Simulation summary

We ran DFT-r2SCAN on Ca7Ge2N2Sn (Cmmm) and found that its Drude plasma frequency is 1.93 eV, its RMS Fermi velocity is 3.99 ×10⁵ m/s, its electrical resistivity times electron MFP is 58.2 ×10⁻¹⁶ Ω m², its ωp,min is 0.52 eV, its maximum Drude plasma frequency is 2.72 eV and its resistivity scaling figure of merit ρλ for the best axis is 30.7 ×10⁻¹⁶ Ω m².
When As2Cu2LaNa (P-3m1) (at the lattice parameters of NaCu2LaP2) is calculated with DFT-r2SCAN, the ⟨dNN⟩ is 2.574 Å and the mean distance between the arsenic site and the 3 closest atoms is 2.346 Å.